First-principles data

PBEsol predicts that LiNbO3-type lithium metatantalate (LiTaO3) has a mean linear thermal expansion coefficient at 300 K of 11.04 10⁻⁶/K, a mean Grüneisen parameter at 300 K of 1.434, a heat capacity at constant pressure at 300 K of 96.40 J/(mol K) and an entropy at 298.15 K of 91.80 J/(mol K). In experiments on LiTaO3 (R3c), the linear thermal expansion coefficient is 16.1 10⁻⁶/K (single crystal, along a, 298 K, linear term of polynomial fit, 25 C reference, X-ray diffraction), the heat capacity is 102 J/(mol K) (single crystal) and the standard entropy is 90 J/(mol K) (hexagonal, 298 K).
r²SCAN gives intermetallic Ca2AuGa4Al3 (space group #115) an energy above hull of 87 meV/atom, a cohesive energy of 3.40 eV/atom, a states at Fermi level of 0.22 per eV per atom, an unenhanced Sommerfeld coefficient of 5.1 mJ/(mol K²), a density of 5.31 g/cm³ and a formation energy with spin-orbit coupling of -0.435 eV/atom.
r²SCAN predicts that the scandium titanium arsenide ScTiAs (space group #129) has an energy above hull of 0.0 meV/atom, a cohesive energy of 4.98 eV/atom, a states at Fermi level of 0.77 per eV per atom, an unenhanced Sommerfeld coefficient of 5.43 mJ/(mol K²) and a density of 5.20 g/cm³.
r²SCAN predicts that glassy Cu0.56Y0.21Si0.15Al0.08 (remark: a learned potential made the glass) has a vibrational entropy at 300 K of 4.10 k_B per atom and a zero-point energy of 31.9 meV/atom.
r²SCAN predicts that intermetallic Pt6CuZn10 (space group #162) has an energy above hull of 89 meV/atom, a cohesive energy of 3.53 eV/atom, a states at Fermi level of 0.29 per eV per atom, an unenhanced Sommerfeld coefficient of 11.7 mJ/(mol K²), a density of 12.69 g/cm³ and a formation energy with spin-orbit coupling of -0.403 eV/atom.
PBEsol+DMFT predicts that the nickel tin antimonide Ni2SnSb (space group #166) has an electronic heat capacity coefficient γ of 6.652 mJ/(mol K²).
r²SCAN gives the strontium iridium tin germanide Sr2Ir4Sn3Ge (space group #115) an energy above hull of 54 meV/atom, a cohesive energy of 5.09 eV/atom, a states at Fermi level of 0.46 per eV per atom, an unenhanced Sommerfeld coefficient of 10.8 mJ/(mol K²), a density of 10.61 g/cm³ and a formation energy with spin-orbit coupling of -0.501 eV/atom.
r²SCAN predicts that intermetallic CaPdGa5 (space group #123) has an energy above hull of 87 meV/atom, a cohesive energy of 3.32 eV/atom, a states at Fermi level of 0.30 per eV per atom, an unenhanced Sommerfeld coefficient of 4.90 mJ/(mol K²) and a density of 6.35 g/cm³.